* LiTaN2 (lithium tantalum nitride) in I-42d, tetragonal: r²SCAN hole mass (harmonic mean over directions) 1.599 m_e
* Rb2CaF2I2 in I4/mmm, tetragonal: PBEsol hole mass (harmonic mean over directions) 0.926 m_e, shear modulus (Hill average) 12.99 GPa, Young's modulus (Hill average) 32.10 GPa, elastic constant C11 48.09 GPa, elastic constant C12 27.35 GPa
* ScZn3AlO6 in R3m, at 3 GPa: r²SCAN hole mass (harmonic mean over directions) 1.202 m_e
* monoclinic ZnWO4, at the lattice parameters of MnWO4: WC (remark: doubtful) hole mass (harmonic mean over directions) 1.988 m_e
* InGa3AlN5 in R3m: AK13 hole mass (harmonic mean over directions) 0.686 m_e
* BaPbHgO2I2 in Cm, monoclinic: PBEsol hole mass (harmonic mean over directions) 0.954 m_e, shear modulus (Hill average) 14.86 GPa, Young's modulus (Hill average) 38.64 GPa, Poisson's ratio (Hill average) 0.300, longitudinal speed of sound in a polycrystal 2.652 km/s
* RbLiMg3O4 in Cm: PBEsol (remark: doubtful) hole mass (harmonic mean over directions) 1.634 m_e
* C10H8I2N2Pt in C2/c, monoclinic, under 6 GPa: rVV10 (remark: doubtful) hole mass (harmonic mean over directions) 1.864 m_e
* B5P2AsSb2 in P1, P1 order with 56% unlike pairs: r²SCAN hole mass (harmonic mean over directions) 0.259 m_e, energy relative to the C2 order 6.925 meV/atom
* C3H6MoN2O6 in P2_1/m, monoclinic: LDA (remark: doubtful) hole mass (harmonic mean over directions) 6.807 m_e
* CaSnCl4 (calcium tin chloride) in C2/m, monoclinic: OFR2 (remark: doubtful) hole mass (harmonic mean over directions) 1.159 m_e
* SrPbSSe in R3m, rhombohedral: mTASK hole mass (harmonic mean over directions) 0.394 m_e
* BiF4 in P1: rev-vdW-DF2 (remark: doubtful: it relaxed to a cell whose proportions differ from the given one's by over 8%) hole mass (harmonic mean over directions) 1.227 m_e
* BeCd4Se2S3 in C2, monoclinic: mTASK hole mass (harmonic mean over directions) 0.449 m_e
* ordered ZnSe0.5Te0.5 in Pmc2_1, orthorhombic: r²SCAN hole mass (harmonic mean over directions) 0.303 m_e
* Sr2Bi2O7 (strontium bismuth oxide) in C2/m, monoclinic: WC (remark: doubtful) hole mass (harmonic mean over directions) 2.593 m_e
* InAl2P3 (indium aluminum phosphide) in C2/m, monoclinic, under 1.5 GPa: r²SCAN (remark: doubtful) hole mass (harmonic mean over directions) 0.365 m_e
* ScMoO4F in C2/m, monoclinic: LDA (remark: doubtful) hole mass (harmonic mean over directions) 4.117 m_e
* Ga4Al2P3As3 in Pm, monoclinic: LDA hole mass (harmonic mean over directions) 0.171 m_e
* Cd6S3SeTe2 in P3m1, trigonal: MGGAC hole mass (harmonic mean over directions) 0.416 m_e
* CaB2GeO6 in R-3, rhombohedral: HSE06 (remark: doubtful) hole mass (harmonic mean over directions) 2.832 m_e
* CsKNa2S2 (cesium potassium sodium sulfide) in P4mm, tetragonal: MGGAC hole mass (harmonic mean over directions) 1.605 m_e
* B6P in R-3m, rhombohedral, under 10 GPa: LDA hole mass (harmonic mean over directions) 0.764 m_e
* GaScGe2O7 in C2, monoclinic: TASK (remark: doubtful) hole mass (harmonic mean over directions) 1.699 m_e